Simulation summary

PBE+D3 gives La₅Si₃ in I4/mcm a net moment per formula unit of 0.00 μB. r2SCAN predicts that AgCu₃Co₄O₁₂ in Im3̄ has a total spin moment of 1.95 μB/formula unit. PBEsol gives FeCo₂Pt in Pmm2 (remark: another spin order may be lower) a total spin moment per formula unit of 6.25 μB. r²SCAN+U gives Cr4O(PO4)2 in P21/c a total spin moment per formula unit of 0.00 μB. r2SCAN predicts that AcGe3 in R-3m has a total spin moment per formula unit of 0.00 μB. HSE06 gives MgCd2Se2S in Cmc21 a magnetic moment per formula unit of 0.00 μB. r2SCAN predicts that Ti₃Co₆NiPt₂ in C2/m (remark: doubtful; another spin order may be lower) has a magnetic moment of 5.51 μB/formula unit. r2SCAN predicts that ZrRhCu in P4/nmm has a magnetic moment per formula unit of 0.00 μB. PBE gives PdPtPo₂ in P3̄m1 a net magnetic moment of 0.00 μB/formula unit. r2SCAN predicts that MnThSe₃ in Cmcm has a total spin moment per formula unit of 0.00 μB. r2SCAN gives Hf₃FeCo₂ in P3̄m1 (remark: another spin order may be lower) a total magnetic moment per formula unit of 2.11 μB. r2SCAN gives CsSbO3 in R-3 a total spin moment of 0.00 μB/formula unit. r2SCAN gives Mn₅Ni₈Sn₃ in Pm3̄m a magnetic moment per formula unit of 23.06 μB. r2SCAN gives IrIn3 in I4/mmm a magnetic moment per formula unit of 0.00 μB. r2SCAN predicts that Fe3Pd8 in C2/m has a net magnetic moment of 12.23 μB/formula unit. r2SCAN predicts that VHf3S4Te4 in P3m1 (remark: another spin order may be lower) has a magnetic moment of 1.24 μB per formula unit. PBE predicts that hexagonal InFeO₃ (remark: other calculations of this phase find no net moment) has a net moment per formula unit of 4.52 μB. r2SCAN gives SrCo₂PAs in I4mm a total spin moment of 0.93 μB per formula unit. r2SCAN predicts that Zr₈Co₉Sb₈ in F4̄3m has a magnetic moment per formula unit of 2.98 μB. PBEsol predicts that FePt₃Ni₄ in Immm has a total spin moment of 6.85 μB per formula unit. r2SCAN predicts that Cr₃ZnN in P4̄m2 has a total spin moment of 0.00 μB/formula unit. r2SCAN predicts that TmAgSe₂ in P4̄2₁m (remark: other calculations of this phase find no net moment) has a net moment of 1.96 μB/formula unit. r²SCAN+rVV10 predicts that Cs2YbZnF6 in Fm-3m has a net magnetic moment of 0.00 μB per formula unit. AM05 predicts that SrMnZnSb in P4/nmm (remark: not the ground state) has a total spin moment of 2.07 μB per formula unit. r2SCAN gives Tl₂CdSnSe₄ in I4̄2m a net magnetic moment of 0.00 μB/formula unit. r²SCAN+rVV10 gives Ti₃NbSn₂C₂ in P3m1 a magnetic moment per formula unit of 0.00 μB. HSE06 gives LaCr2Ge2C in P4/mmm (remark: another spin order may be lower) a net magnetic moment per f.u. of 4.48 μ_B. r²SCAN+rVV10 predicts that Sb₂TeS₂ in R3̄m has a magnetic moment of 0.00 μB/formula unit. HSE06 gives Cs₂U₂HfTiTe₁₀ in P2/m (remark: another spin order may be lower) a net magnetic moment of 4.09 μB/formula unit. r²SCAN+rVV10 predicts that Ba₂NdN₂ in Immm (remark: 4f moments left out; the magnetic order is undecided) has a total magnetic moment of 0.8 μB/formula unit. r2SCAN predicts that KGa₃O₅ in Pna2₁ has a total spin moment per formula unit of 0.00 μB. r2SCAN predicts that SrPd3H in Pm-3m has a net moment of 0.00 μB/formula unit.